calcite-type InBO₃ | HSE | volume of the conventional unit cell (hexagonal axes, Z = 6) 315.5 Å³
GaSiO₃ [P3̄1m, #162] | GGA-PBEsol | volume of the conventional unit cell 114.8 Å³ | number of atoms in the cell 10